First-principles data

AMSET without the carriers' screening of phonons (r2SCAN's bands fitted to HSE06's, with spin-orbit coupling) run on cinnabar mercury telluride, temperature: 300, bands: hse06, carriers: holes, doping: 19 finished: AMSET hole drift mobility at T = 300 K = 13 cm² V⁻¹ s⁻¹, AMSET-calculated p-type mobility at 300 K along the axis with the second-highest mobility = 14 cm² V⁻¹ s⁻¹, Fröhlich scattering fraction for holes in the impurity-free crystal at 300 K = 94 %, hole POP scattering rate at 300 K (undoped crystal) = 118.3 per ps, hole drift mobility μ computed using AMSET at a carrier density of 10¹⁹ cm⁻³ and 300 K = 13 cm² V⁻¹ s⁻¹, electrical conductivity σ computed with AMSET for 10¹⁹ cm⁻³ hole doping at 300 K = 21 S/cm [measured: HgTe (cubic, F-43m): hole mobility 350 cm²/(V s) (300 K)]